Calculated properties

[rev-vdW-DF2] TaTe₂ [Fmm2]: cell volume (Z = 4) = 339.8 Å³, volume per atom = 28.32 Å³
[r²SCAN] AgGaO2 [I-42d]: unit cell volume (16 atoms) = 217.7 Å³